| crystal | space group | functional | result |
|---|---|---|---|
| Zr2Y2Se3S3 | Pm | r²SCAN+SOC | conventional cell volume 256.5 Å³; number of formula units Z 1 |
| Mg2Sn2S3Se | Pmm2 | HSE06 | conventional cell volume 231.5 Å³; number of formula units Z 1 |
| VCr2Mn2CuS8 | Imm2 | r2SCAN | conventional cell volume 501.5 Å³; number of formula units Z 2 |
| RhScMgO4 | Imma | r2SCAN | conventional cell volume 318.9 Å³; number of formula units Z 4; volume per atom 11.39 Å³ |
| demicheleite-(Cl) (BiSCl) | Pnma | PBE+D3(BJ) | conventional cell volume (Z = 4) 303.3 Å³ |
| rhombohedral BaBiO3 | R-3 | r2SCAN | conventional cell volume (hexagonal axes, 30 atoms) 497.3 Å³; volume per atom 16.58 Å³ |
| Bi3La4Te | P2/c | r²SCAN+rVV10 | conventional cell volume 571.1 Å³; number of formula units Z 2 |
| La3Sb2Te | P-3m1 | LDA | conventional cell volume 197.0 Å³; number of atoms in the cell 6 |
| Li2PBiO6 | R3 | r²SCAN+rVV10 | conventional cell volume (hexagonal axes, 30 atoms) 299.5 Å³ |
| Cd3Hg3Sb2Br6 | P-3m1 | r²SCAN+rVV10 | conventional cell volume 445.2 Å³; number of atoms in the cell 14 |
| ZrRuAl2 | Cmcm | PET-OMat-S (machine-learned potential) | conventional cell volume (Z = 4) 274.1 Å³; volume per atom 17.13 Å³ |
| Ti5Mn4Fe | P4/mmm | PET-OMat-S (machine-learned potential) | conventional cell volume (Z = 1) 132.4 Å³ |
| Hg3CdS4 | P3m1 | PET-OMat-S+D3(BJ) (machine-learned potential) | conventional cell volume 206.1 Å³; number of atoms in the cell 8; volume per atom 25.77 Å³ |
| zinc-blende CuCl | F-43m | HSE06+D3 | conventional cell volume (8 atoms) 153.3 Å³ |
| Zn3HgS4 | P3m1 | PBEsol | conventional cell volume (16 atoms) 330.7 Å³ |
| GaHf2C | R-3m | PBEsol | conventional cell volume (hexagonal axes, Z = 3) 190.0 Å³ |
| Na2Te | Fm-3m | LDA | conventional cell volume (Z = 4) 360.1 Å³ |
| Pt2Se3 | R-3m | rev-vdW-DF2 | conventional cell volume (hexagonal axes, Z = 6) 606.3 Å³ |
| Pd2GdSi | Pnma | PBE | conventional cell volume 289.6 Å³; number of atoms in the cell 16 |
| magnetoplumbite-type Fe12SrO19 | - | r²SCAN+rVV10 | conventional cell volume (Z = 2) 677.1 Å³ |
| Ga3Zn5Sr2 | P-4m2 | r2SCAN | conventional cell volume (10 atoms) 201.6 Å³ |
| BaZnO2 | Cmcm | PET-OMAD-S (machine-learned potential) | conventional cell volume (Z = 4) 243.9 Å³ |
| LaNiIn | P-62m | r2SCAN | conventional cell volume 201.2 Å³; number of atoms in the cell 9 |
| In2Au4Rb | I4/mcm | r2SCAN | conventional cell volume 663.0 Å³; number of formula units Z 4; volume per atom 23.68 Å³ |